Calculated properties

BeZn₂Te₃ (P3m1, trigonal), at 1 GPa
functional: CHGNet 0.3.0 (machine-learned potential)
softest optical mode frequency at q = 0 (negative if unstable): 24.40 cm-1